First-principles data

r²SCAN + SOC run on MgZnS2 (Pmn21, orthorhombic), electrons finished: highest power factor normalised by the relaxation time at 900 K with a Seebeck coefficient of magnitude no less than 100 microvolts per K = 10 ×10¹⁰ W/(m K² s)
PET-OMat-S (machine-learned potential) run on WTiSi4 (P4/nmm, tetragonal) finished: volume = 14 Å^3/atom
PET-OMat-S (machine-learned potential) run on SrAg3 (R-3m, rhombohedral) finished: bulk elastic modulus = 36 GPa
PBEsol run on Ti6AgAu (F4132, cubic), periodic 2/2 multilayer finished: electronic DOS in a window of about ±0.4 eV centered on the Fermi energy = 1.149 states/eV per atom